Q: What does r²SCAN+D3, from the elastic constants give for CuSbS2 (space group Pnma)?
A: The longitudinal sound velocity v_l (polycrystalline average) is 4.38 km/s, the v_t (polycrystal) is 2.48 km/s and the Debye characteristic temperature from elastic data is 299 K.
Measurements on it find a longitudinal speed of sound of 3.13 km/s (single crystal, ultrasound).

Task: estimate the r²SCAN+D3, from the elastic constants result for trigonal Sc2TeS2 (space group P-3m1, No. 164).
Answer: longitudinal sound velocity v_l (polycrystalline average) 5.13 km/s, v_t (polycrystal) 2.49 km/s and Debye characteristic temperature from elastic data 284 K

Q: What does r²SCAN, from the elastic constants give for cubic NbCoGe (space group F-43m, No. 216)?
A: The longitudinal sound velocity v_l (polycrystalline average) is 6.46 km/s, the v_t (polycrystal) is 3.65 km/s and the Debye characteristic temperature from elastic data is 488 K.